Simulation summary

We ran r²SCAN+rVV10 on CoTb5Sb2 (space group Pnma) and found that its V/N is 26.1 Å3/atom.